monoclinic Na2K3Br5 (C2/m) by r2SCAN -> softest optical mode frequency at q = 0 (negative if unstable) 43.68 1/cm, relative permittivity εr (electronic contribution, averaged over directions) 2.555, n_avg (long-wavelength limit, mean over directions) 1.599
trigonal Co2PtNi3 (P3m1) by AM05 -> total magnetic moment per atom 0.95 μB per atom
tetragonal Sr2Au4In3Sn (P-4m2) by r2SCAN -> N(EF) including spin-orbit coupling 0.39 per eV per atom
rhombohedral Y2ZnTe (R-3m) by r2SCAN+rVV10 -> yttrium 4d density of states at the Fermi energy per eV per yttrium atom 0.95, zinc 3d density of states at the Fermi energy per eV per zinc atom 0.012, tellurium 5s density of states at the Fermi energy per eV per tellurium atom 0.010, tellurium 5p density of states at the Fermi energy per eV per tellurium atom 0.10
Ca4La6IrPd39Al10 (Pmm2) by r2SCAN -> compression modulus 125 GPa
rhombohedral CoSi(BO3)2 (R-3), temperature: 300 K by r2SCAN+U -> frequency below which phonons contribute 50% of κL in 100 nm grains 158 1/cm, frequency below which phonons contribute 90% of κL in 100 nm grains 392 1/cm
hexagonal Zr6NiS2 (P-62m) by r2SCAN -> imaginary dielectric function ε2 (interband only) at 3 eV 14, imaginary dielectric function ε2 (interband only) at 5 eV 9.0
Pb2NbO2(SeO3)2Cl (P21) by r2SCAN (remark: signs depend on the cell's orientation) -> second-order nonlinear coefficient d22 -1.33 pm/V, second-order nonlinear coefficient d23 -0.96 pm/V, second-order nonlinear coefficient d14 0.24 pm/V, second-order nonlinear coefficient d16 -0.19 pm/V
rhombohedral MgLu2TiO6 (R-3) by PBEsol -> calculated minimum direct band gap 3.430 eV
orthorhombic IrSbTe (Pmn2_1) by r2SCAN -> cell volume per atom 23.2 Å³/atom
orthorhombic MgBeTe2 (Pmn2_1) by r2SCAN+rVV10 -> mean onsite force constant of the magnesium atoms 89 N/m, mean onsite force constant of the beryllium atoms 89 N/m, mean onsite force constant of the tellurium atoms 115 N/m
Ba2CuZn (P63/mmc) by r2SCAN+rVV10 -> nearest-neighbour bond length d(Cu–Zn) 2.60 Å
Cu2ZnSnSeS3 (P1), Mg on Cu's site, site 1a at 0.21 0.74 0.47 by HSE06 -> charge-state transition level (0/+1) referenced to the VBM 1.14 eV, charge-state transition level (0/+1) under the CBM 0.01 eV
a-ZrSiO4, C-for-Si substitution (C_Si) by HSE06 (remark: this method failed its lab check; a learned potential made the glass; the carrier often lies away from the defect) -> std. dev. of the +1/0 charge transition level (above VBM, over sites) 0.23 eV, std. dev. of the 0/-1 charge transition level (above VBM, over sites) 0.20 eV, std. dev. of the -1/-2 charge transition level (above VBM, over sites) 0.83 eV
hexagonal MoSe2(0001) covered by rhombohedral NiCl2(0001) by r2SCAN+rVV10 with HSE06 band edges -> valence-band edge of the film above that of the substrate -2.72 eV, conduction-band edge of the film above that of the substrate 0.113 eV
tetragonal CdSnP2(100) covered by monoclinic Ga2O3(100) by r2SCAN+rVV10 with HSE06 band edges -> valence-band edge of the film above that of the substrate -2.07 eV, conduction-band edge of the film above that of the substrate 0.90 eV